Compound & Space group & System & Functional & Remark & Directionally averaged HSE06 κ$_L$ at 300 K [W/(m·K)] & HSE06-BTE phonon thermal conductivity at 300 K, minimised over all directions [W/(m·K)] & κ$_L$ anisotropy (max/min) at 300 K from the HSE06 phonon BTE \\
\hline
yttrium tin selenide Y$_2$SnSe & R-3m & temperature: 300 & Boltzmann equation in the hybrid HSE06 & without scattering by electrons; metallic, and in good metals electrons carry most of the heat; the lattice part leaves out scattering by electrons, so may be too high & 6.1 & 5.78 & 1.16 \\